Simulation summary

ordered BiTe₀.₅S₂.₅ (space group Cmcm) by r2SCAN+rVV10 -> electron effective mass along the a axis 0.056 m_e, electron effective mass along the c axis 0.78 m_e, effective mass of electrons along the crystallographic b axis 3.0 m_e
barium sulfide Ba₃S₂ (space group R3̄m) by r2SCAN+rVV10 -> number of electrons outside the atoms per formula unit 0.29
In₄Ga₃P₃As₄ (space group R3m), -1.5% [0001] uniaxial strain by r2SCAN -> volume per atom 25 Å³ per atom
Pd-Pt-Au compound Pd₄PtAu₃ (space group I4/mmm) by r2SCAN -> volume-normalised absorption cross-section of a small spherical particle in water over 400–700 nm 18 μm²/μm³, volume-normalised absorption cross-section of a small spherical particle in water over 700–1350 nm 3.9 μm²/μm³